Calculated properties

Ca<sub>2</sub>AuO<sub>3</sub> in No. 12 by r²SCAN => average nearest-neighbor distance around Au (CN = 4) 2.220 Å